DFT results

| Crystal | Symmetry | Method | Result |
|---|---|---|---|
| AcZrSbO$_{6}$ | P-31c, No. 163 | r2SCAN | hole eff. mass (ab plane) 4.4 m0; m$_{h}$* along c 4.2 m0 |
| Ba$_{3}$Lu$_{2}$O$_{6}$ | I4/mmm, No. 139 | r2SCAN | hole eff. mass (ab plane) 1.3 m0 |
| C$_{13}$H$_{12}$N$_{4}$O | P-1, No. 2 | r2SCAN+rVV10 | hole mass 4° off the a-axis 5.6 m0; m$_{h}$* (14° from b) 24 m0; hole effective mass m$_{h}$* at 12° from the (001) normal 33 m0 |
| KMo(BO3)2 | R-3 | r2SCAN+U | hole eff. mass (ab plane) 2.2 m0 |
| Fe$_{2}$Ti$_{3}$Sn(PO$_{4}$)$_{6}$ | P1, No. 1 | r2SCAN+U | hole mass along an axis tilted 11° from [111] 30 m0; hole mass along an axis tilted 6° from [01−1] 49 m0 |
| Bi2TeSeI2 | Pm | r2SCAN+rVV10 | hole effective mass at 5° from the c axis 1.1 m0; effective hole mass parallel to b 1.3 m0; effective mass of holes at 5° to the bc-plane normal 2.2 m0 |
| C10H11ClN2O2S | P-1 | r2SCAN+rVV10 | hole effective mass along the a axis 3.0 m0; hole effective mass m$_{h}$* at 9° from the (001) normal 46 m0 |
| K$_{3}$Sm$_{2}$YSe$_{6}$ | C2/m, No. 12 | r2SCAN+rVV10 | effective hole mass parallel to b 0.52 m0; hole effective mass along the a axis 0.52 m0; effective hole mass along the ab-plane normal 2.8 m0 |
| SrPuCl$_{4}$ | C2/c, No. 15 | r2SCAN+rVV10 | m$_{h}$* along c 18 m0 |
| SmPS | Pnma | r2SCAN | hole effective mass along the a axis 1.6 m0; m$_{h}$* along c 2.0 m0; effective hole mass parallel to b 2.4 m0 |
| C$_{17}$H$_{15}$N$_{3}$OS | P-1, No. 2 | r2SCAN+rVV10 | effective mass of holes at 12° to the bc-plane normal 9.2 m0; hole mass along an axis tilted 4° from [01−1] 15 m0; hole mass along an axis tilted 19° from [111] 23 m0 |
| K3Sc3HfSe8 | R-3m | r2SCAN+rVV10 | hole eff. mass (ab plane) 0.38 m0; m$_{h}$* along c 7.6 m0 |
| Yb$_{2}$Ti(BO$_{3}$)$_{2}$ | C2/m, No. 12 | r2SCAN+U | hole effective mass along the a axis 32 m0 |
| ZnBeTe$_{2}$ | Pmc2$_{1}$, No. 26 | r2SCAN+rVV10 | hole effective mass along the a axis 0.26 m0; effective hole mass parallel to b 0.99 m0; m$_{h}$* along c 1.0 m0 |
| Tl$_{2}$MoO$_{2}$F$_{4}$ | Ama2, No. 40 | r2SCAN | hole effective mass along the a axis 1.1 m0; m$_{h}$* along c 2.4 m0; effective hole mass parallel to b 17 m0 |
| Li$_{2}$In(HPO$_{4}$)(PO$_{4}$) | P2$_{1}$, No. 4 | r2SCAN | hole mass along an axis tilted 7° from [101] 3.4 m0; effective hole mass parallel to b 11 m0; hole mass along an axis tilted 20° from [10−1] 21 m0 |
| Sr$_{4}$CeTh$_{3}$P$_{8}$ | R-3m, No. 166 | r2SCAN+rVV10 | hole eff. mass (ab plane) 0.64 m0; m$_{h}$* along c 1.0 m0 |
| Mg$_{3}$GeTe$_{4}$ | I-42m, No. 121 | r2SCAN+rVV10 | hole eff. mass (ab plane) 0.61 m0; m$_{h}$* along c 3.5 m0 |
| KLi2Cu3As2 | R-3m | r2SCAN | hole eff. mass (ab plane) 0.28 m0; m$_{h}$* along c 1.2 m0 |
| NaAg$_{3}$Br$_{4}$ | I-42m, No. 121 | r2SCAN+rVV10 | hole eff. mass (ab plane) 1.5 m0; m$_{h}$* along c 1.6 m0 |
| Ba$_{2}$GdCl$_{7}$ | P2$_{1}$/c, No. 14 | r2SCAN+rVV10 | effective mass of holes at 4° to the bc-plane normal 7.0 m0; effective hole mass parallel to b 28 m0; hole effective mass at 4° from the c axis 34 m0 |
| C$_{12}$H$_{18}$IN | P2$_{1}$, No. 4 | r2SCAN+rVV10 | effective hole mass parallel to b 8.0 m0; hole effective mass at 10° from the c axis 17 m0; effective mass of holes at 10° to the bc-plane normal 43 m0 |
| NaPbFeO$_{4}$ | Pmc2$_{1}$, No. 26 | r2SCAN+U | hole effective mass along the a axis 1.6 m0 |
| K$_{2}$MgBr$_{2}$Cl$_{2}$ | I4/mmm, No. 139 | r2SCAN+rVV10 | hole eff. mass (ab plane) 3.6 m0; m$_{h}$* along c 1.4 m0 |
| Fr$_{5}$Rb$_{3}$H$_{8}$ | R-3m, No. 166 | r2SCAN+rVV10 | hole eff. mass (ab plane) 0.81 m0; m$_{h}$* along c 0.75 m0 |
| PdC$_{6}$N$_{2}$H$_{18}$Cl$_{2}$ | C2/m, No. 12 | r2SCAN+rVV10 | effective hole mass parallel to b 8.2 m0; effective mass of holes at 3° to the bc-plane normal 39 m0 |
| AcFeHfO5 | C2/c | r2SCAN+U | m$_{h}$* along [101] 2.0 m0; hole mass along an axis tilted 5° from [10−1] 7.9 m0; effective hole mass parallel to b 43 m0 |
| GdCuO$_{2}$ | R-3m, No. 166 | r2SCAN | hole eff. mass (ab plane) 3.1 m0; m$_{h}$* along c 4.4 m0 |
| CsRb$_{2}$ZrCl$_{8}$ | P2/m, No. 10 | r2SCAN+rVV10 | hole effective mass along the a axis 0.10 m0 |
| Zn(N$_{3}$)$_{2}$ (zinc diazide) | C2, No. 5 | r2SCAN | effective hole mass parallel to b 1.5 m0; hole effective mass m$_{h}$* at 7° from the (001) normal 1.7 m0; hole mass 7° off the a-axis 5.5 m0 |
| RbBF4 | Cmcm | r2SCAN | hole effective mass along the a axis 25 m0; effective hole mass parallel to b 35 m0 |
| C$_{14}$H$_{18}$F$_{4}$I$_{2}$N$_{2}$S$_{2}$ | P-1, No. 2 | r2SCAN+rVV10 | m$_{h}$* (4° from b) 7.2 m0; effective mass of holes at 7° to the bc-plane normal 16 m0 |